Calculated properties

[r2SCAN meta-GGA] CaRuRhAs2 (I-4m2): density of states at the Fermi level = 0.38 per eV per atom